{"formula": "tetragonal V7Rh", "sg": "I4/mmm", "xc": "r²SCAN", "unit cell volume (Z = 2) [Å³]": 210.6, "volume per atom [Å³]": 13.16}
{"formula": "KYVO4", "sg": "P4/nmm", "xc": "r2SCAN+U", "unit cell volume [Å³]": 187.7, "number of atoms in the cell": 14, "volume per atom [Å³]": 13.41}
{"formula": "NaSr2AlP3", "sg": "C2/m", "xc": "r2SCAN+rVV10", "unit cell volume (Z = 8) [Å³]": 1329}
{"formula": "C3BrN", "sg": "P21/m", "xc": "rVV10", "unit cell volume (10 atoms) [Å³]": 183.5}
{"formula": "In2Ga3Al2P7", "sg": "R3m", "xc": "PBEsol", "unit cell volume (hexagonal axes) [Å³]": 908.3, "number of atoms in the cell": 42, "volume per atom [Å³]": 21.63}
{"formula": "orthorhombic MgRuAl", "sg": "Amm2", "xc": "r²SCAN", "unit cell volume [Å³]": 178.3, "number of atoms in the cell": 12}
{"formula": "orthorhombic La3SbN2", "sg": "Cmcm", "xc": "r²SCAN", "unit cell volume [Å³]": 665.3, "number of atoms in the cell": 24}
{"formula": "cubic CsRbV2N4", "sg": "F-43m", "xc": "rMS-RPBEl", "unit cell volume (32 atoms) [Å³]": 588.8}